Sr6In2O (Fm-3m); DFT (r2SCAN); number of electrons per f.u. not assigned to any atom: 0.52
Hf4Fe3Cu (P4/mmm); DFT (r2SCAN); electric field gradient (EFG) Vzz at copper nuclei: -2.11 ×10²¹ V/m²; electric field gradient asymmetry η at the copper nucleus: 0.00; Cu NQCC (absolute value): 11.3 MHz; highest NQR transition frequency for Cu: 5.63 MHz
TiPd₃In (C2/m); DFT (r2SCAN); bare plasma frequency ωpl: 3.04 eV; rms Fermi velocity ⟨v_F²⟩^(1/2): 3.93 ×10⁵ m/s; λ × ρ0: 22.3 ×10⁻¹⁶ Ω m²; ωp,min: 2.46 eV; highest plasma frequency ωp in any direction: 3.36 eV; ρλ product along the best axis: 17.3 ×10⁻¹⁶ Ω m²
HfSe₂ (R-3m), at a pressure of 1 GPa; r²SCAN+D3(BJ); (V − V0)/V0: -3.024 %
Ca₂Pt₂Si₃ (Cmcm); DFT (r2SCAN); calculated band gap with SOC: 0.00 eV
Ba₄LuRe₂O₁₂ (R-3m); DFT (r2SCAN); volume: 14.4 A^3/atom
K8(H6TeO6)(P8O24)·2H2O (P-1); DFT (r2SCAN); slope of Eg versus pressure: 103 meV/GPa; calculated band gap volume deformation potential: -2.82 eV; calculated logarithmic volume derivative of the minimum direct bandgap: -2.96 eV; bulk modulus (K): 27.3 GPa
Sr2Ni3RhSn4 (P-4m2); DFT (r2SCAN); Sr 4d projected DOS at the Fermi level (states/eV per Sr atom): 0.45; Ni 3d projected DOS at the Fermi level (states/eV per Ni atom): 0.67; Rh 4d projected DOS at the Fermi level (states/eV per Rh atom): 0.99; Sn 5s projected DOS at the Fermi level (states/eV per Sn atom): 0.035; Sn 5p projected DOS at the Fermi level (states/eV per Sn atom): 0.48
Ba2TaNbO6 (Fm-3m); hybrid DFT (HSE06); calculated Eg: 0.00 eV
Hg₂IrF₆ (P4₂/mnm); r²SCAN+rVV10; avg. spin mag. moment per Ir (own + induced): 1 μ_B
ZrGeTe₄ (Cmc2₁); HSE06 + SOC; relaxation-time-normalized electrical conductivity of the undoped crystal at 300 K: 7.4e-06 ×10¹⁸ per Ω m s; relaxation-time-normalized electrical conductivity of the undoped crystal at 600 K: 0.0089 ×10¹⁸ per Ω m s; relaxation-time-normalized electrical conductivity of the undoped crystal at 900 K: 0.13 ×10¹⁸ per Ω m s
Ti₅Ta₄Pt (P4/mmm); DFT (r2SCAN); N(E) within ~0.2 eV of EF: 1.527 states/eV per atom
Ca₂GeSe₃ (P-3m1); PET-OMAD-S (machine-learned potential); volume: 24.3 A^3/atom
BaVRuO₆(11-20) surface (P312), thickness t = 7.7 Å; hybrid DFT (HSE06) (remark: not the ground state); surface energy per unit area: 0.25 J/m^2
VPO5 (P4/nmm); PET-OMat-S+D3(BJ) (machine-learned potential) (remark: without LO-TO splitting); top zone-centre optical mode: 1091 1/cm
3R-MoTe₂ (R3m); r²SCAN+rVV10; B/G: 1.46; P-wave velocity VP: 3.15 km/s; transverse wave speed cT: 1.89 km/s; average elastic wave velocity vm: 2.09 km/s; characteristic Debye temperature Θ: 210 K; κ_min: 0.44 W m⁻¹ K⁻¹